Computed values

Crystal  Symmetry  Method  Result
CaPdAl  Imma  DFT (r2SCAN)  interband ε2 (3 eV) 5.9; interband ε2 (5 eV) 6.2
CaNi2Sn2  I4/mmm  DFT (r2SCAN)  interband ε2 (0.5 eV) 43; interband ε2 (0.75 eV) 25; interband ε2 (1 eV) 13; interband ε2 (1.25 eV) 11; interband ε2 (1.5 eV) 8.3; interband ε2 (2 eV) 8.7
ZrNi9Sb2  P4/mmm  DFT (r2SCAN)  interband ε2 (0.5 eV) 33; interband ε2 (0.75 eV) 59; interband ε2 (1 eV) 44; interband ε2 (1.25 eV) 43; interband ε2 (1.5 eV) 42; interband ε2 (2 eV) 20
Zn2Ga3  C2/m  DFT (r2SCAN)  interband ε2 (0.5 eV) 136; interband ε2 (0.75 eV) 102; interband ε2 (1 eV) 70; interband ε2 (1.25 eV) 41; interband ε2 (1.5 eV) 31; interband ε2 (2 eV) 24
UAl2Si  P4/mmm  DFT (r2SCAN)  interband ε2 (0.5 eV) 42; interband ε2 (0.75 eV) 36; interband ε2 (1 eV) 41; interband ε2 (1.25 eV) 36; interband ε2 (1.5 eV) 27; interband ε2 (2 eV) 21
Fe2Co2Ni2GaAl  P-4m2  DFT (r2SCAN)  interband ε2 (0.5 eV) 13; interband ε2 (0.75 eV) 3.7; interband ε2 (1 eV) 1.6; interband ε2 (1.25 eV) 5.4; interband ε2 (1.5 eV) 12; interband ε2 (2 eV) 17
Fe4Co  Fmmm  DFT (r2SCAN)  interband ε2 (0.5 eV) 31; interband ε2 (0.75 eV) 25; interband ε2 (1 eV) 28; interband ε2 (1.25 eV) 23; interband ε2 (1.5 eV) 21; interband ε2 (2 eV) 18
MgRhSn2  Cmcm  DFT (r2SCAN)  interband ε2 (3 eV) 16; interband ε2 (5 eV) 10
Sr5SnGe2  I4/mcm  DFT (r2SCAN)  interband ε2 (3 eV) 11; interband ε2 (5 eV) 5.1
Ca2InBi2  P63/mmc  r2SCAN+rVV10  interband ε2 (3 eV) 14; interband ε2 (5 eV) 6.0
Sc3FeC4  Immm  DFT (r2SCAN)  interband ε2 (0.5 eV) 29; interband ε2 (0.75 eV) 22; interband ε2 (1 eV) 20; interband ε2 (1.25 eV) 21; interband ε2 (1.5 eV) 15; interband ε2 (2 eV) 16
TiRhCuZn  I-4m2  DFT (r2SCAN)  interband ε2 (0.5 eV) 66; interband ε2 (0.75 eV) 41; interband ε2 (1 eV) 32; interband ε2 (1.25 eV) 32; interband ε2 (1.5 eV) 30; interband ε2 (2 eV) 27